Computed values

rocksalt CsH in Fm-3m / r2SCAN+rVV10 / Cs–H nearest-neighbor distance 3.14 angstrom
Cr in Im-3m / r2SCAN / density ρ 6.65 g/cm³ / cohesive energy Ec 3.49 eV/atom / DOS at the Fermi level 0.103 per eV per atom [experiment: density = 7.19 g/cm³ (wrought metal), cohesive energy = 4.03 eV per atom (sublimation energy)]
SnPt₃S₈ in C2/m, cell parameters taken from SnPt₃Se₈ / rVV10 / lowest zone-centre optic mode frequency (negative when imaginary) 20.11 cm^-1
Ge0.5625Si0.4375–Ge0.9375Si0.0625 heterointerface on a (001) Ge0.9375Si0.0625 substrate / HSE06 + SOC / conduction band offset of the second layer with respect to the first layer 0.267 eV / valence band offset of the first layer with respect to the second layer -0.225 eV / calculated bandgap of the first layer 0.740 eV / calculated bandgap of the second layer 0.783 eV
C18H13NO4 in P-1 / r2SCAN+rVV10 / calculated smallest direct band-gap energy Eg,dir 2.90 eV
Ba₃Fe₂ZrO₈ in P-3m1 / r2SCAN+U / shear modulus 47.9 GPa / elastic modulus 124 GPa / negative ratio of transverse to axial strain 0.29 / density ρ 5.50 g/cm³ / bulk modulus 99.9 GPa / universal anisotropic index 0.50
Al₂GeTe in I-42d / r2SCAN+rVV10 / ratio of bulk modulus to shear modulus 1.76 / speed of sound (longitudinal) 5.03 km/s / vt 2.86 km/s / average speed of sound 3.18 km/s / θD 317 K / minimum lattice thermal conductivity 0.67 W/m·K
GaIn₄AsP₄ in R3m / PET-OMat-S (machine-learned potential) / volume per atom 25.9 A^3/atom
PtCoO₂ (0001) [R-3m]/NaI (100) [Fm-3m] interface / r2SCAN+rVV10 (remark: this method failed a lab check: work of separation) / interface separation energy 1.21 J m⁻²
Sc₂TaPd₉ in P4/mmm / r2SCAN / shear modulus 86.4 GPa / elastic modulus 223 GPa / negative ratio of transverse to axial strain 0.29 / density ρ 11 g/cm³ / bulk modulus 178 GPa / universal anisotropic index 0.30
BaSnF6 in Cmme / r2SCAN shifted to the HSE06 gap / na(589 nm) 1.53 / RI at 589 nm (along b) 1.54 / refractive index n in the crystallographic c direction at λ = 589 nm 1.53
LiTl2MnBr6 in P21/c / r2SCAN+U+rVV10 / electric field gradient Vzz at Li -0.139 ×10²¹ V/m² / η of the EFG at Li 0.09 / magnitude of e²qQ/h at the Li site 0.134 MHz / highest pure quadrupole resonance frequency of lithium 0.067 MHz / electric field gradient Vzz at Tl 4.74 ×10²¹ V/m² / η of the EFG at Tl 0.11